{"compound": "AsCs2NaO4", "space_group": "P21/m", "method": "r²SCAN", "c_v at 298 K [J/(g K)]": 0.384}
{"compound": "Ag2Cr2S6Ti", "space_group": "P-31m", "method": "r²SCAN", "c_v at 298 K [J/(g K)]": 0.446}
{"compound": "CuF20Sb2Xe4", "space_group": "I-4", "method": "r2SCAN+rVV10", "c_v at 298 K [J/(g K)]": 0.468}
{"compound": "AlCaFO4Sr2", "space_group": "Fmmm", "method": "r²SCAN", "c_v at 298 K [J/(g K)]": 0.558}